First-principles data

1. WO3 (P6mm): r2SCAN total magnetic moment per formula unit 0.00 μB
2. CuS₂C₂O₆F₆ (P1̄): rev-vdW-DF2 (remark: other calculations of this phase find no net moment) total magnetic moment per formula unit 1.00 μB
3. TlNpO(PO4) (C2/c): r2SCAN+U total magnetic moment per formula unit 3.00 μB
4. LaCoNiP₂ (lanthanum cobalt nickel phosphide) (I4̄m2): r2SCAN total magnetic moment per formula unit 1.7 μB
5. LaCl2 (I4/mmm): r2SCAN+rVV10 total magnetic moment per formula unit 0.00 μB
6. KDyO₂ (potassium dysprosium oxide) (R3̄m): r2SCAN (remark: other calculations of this phase find no net moment) total magnetic moment per formula unit 5.0 μB
7. LiNi₃O₄ (lithium nickel oxide) (I4/mmm): r2SCAN total magnetic moment per formula unit 0.00 μB
8. Li₂Tm₃PS₄ (R3m): r2SCAN (remark: 4f moments left out) total magnetic moment per formula unit 0.00 μB
9. Cu3Au-type Pt₃Mn: r2SCAN total magnetic moment per formula unit 4.65 μB
10. BaCuSi (barium copper silicide) (Immm): r2SCAN total magnetic moment per formula unit 0.00 μB
11. thortveitite-type Sc₂Ge₂O₇ (C2/m): HSE06 total magnetic moment per formula unit 0.00 μB
12. RbAgCrTe₃ (rubidium silver chromium telluride) (P2₁/m): r2SCAN+rVV10 total magnetic moment per formula unit 2.74 μB
13. SrLu₂O₄ (strontium lutetium oxide) (Cmcm): r2SCAN total magnetic moment per formula unit 0.00 μB
14. LiYSe (lithium yttrium selenide) (R3̄m): r2SCAN (remark: the magnetic order is undecided) total magnetic moment per formula unit 0.83 μB
15. AgCu₂TaS₄ (silver copper tantalum sulfide) (P4̄2m): r2SCAN+rVV10 total magnetic moment per formula unit 0.00 μB
16. In₇GaP₈ (indium gallium phosphide) (F4̄3m): r2SCAN+rVV10 total magnetic moment per formula unit 0.00 μB
17. NbMnSi (niobium manganese silicide) (P6̄2m): PBE total magnetic moment per formula unit 0.35 μB
18. MgMnSi (P4/nmm): MS2 (remark: other calculations of this phase find no net moment) total magnetic moment per formula unit 2.17 μB
19. Ba6RhPt2Au (R3): r2SCAN total magnetic moment per formula unit 0.33 μB
20. Zr-Sn compound Zr₃Sn (Cmcm): r2SCAN total magnetic moment per formula unit 0.00 μB
21. Na₁₀Mn₂O₉ (sodium manganese oxide) (P1̄): r2SCAN+U total magnetic moment per formula unit 6.00 μB
22. Ac3Cu3P4 (R-3m): r2SCAN total magnetic moment per formula unit 0.00 μB
23. LiC₂O₂ (C2/m): r2SCAN total magnetic moment per formula unit 0.00 μB
24. ZnTe (zinc telluride): r2SCAN+rVV10 total magnetic moment per formula unit 0.00 μB